r2SCAN+SOC gives Li2Ga (Cmcm) a cell volume V of 182.9 Å³ and a number of atoms in the cell of 12. HSE06 hybrid DFT predicts that Sc2GaSb (Cmcm) has a cell volume V of 364.6 Å³ and a number of formula units Z of 4. r2SCAN meta-GGA predicts that Ba3RhC3N3 (P63/m) has a cell volume V of 432.2 Å³ and a number of formula units Z of 2. MACE-MPA-0 (machine-learned potential) gives Pu2O2Te (P-3m1) a cell volume V (5 atoms) of 99.96 Å³ and a volume per atom of 19.99 Å³. HSE06 hybrid DFT predicts that Ti2RuNiBi2 (I-42d) has a cell volume V (Z = 4) of 456.2 Å³ and a volume per atom of 19.01 Å³. DFT-LDA predicts that Sr2ZrTiO6 (P4/mmm) has a cell volume V (10 atoms) of 127.3 Å³. r2SCAN meta-GGA predicts that open-framework Si (Si24) (Cmcm) has a cell volume V (24 atoms) of 520.8 Å³. DFT (PBEsol) predicts that Cs6OCl4 (R-3c) has a cell volume V (hexagonal axes, Z = 6) of 2458 Å³ and a volume per atom of 37.24 Å³. DFT (PBE) predicts that LiNi2Al (Fm-3m) has a cell volume V of 184.2 Å³ and a number of atoms in the cell of 16. r2SCAN meta-GGA predicts that La12BiMg3Al5Se27 (P3) has a cell volume V (48 atoms) of 1285 Å³ and a volume per atom of 26.77 Å³. r2SCAN+rVV10 gives MgCd4S5 (I-4) a cell volume V of 488.8 Å³ and a number of atoms in the cell of 20. r2SCAN+rVV10 predicts that Mo4Te3 (P4/nmm) has a cell volume V (14 atoms) of 289.2 Å³.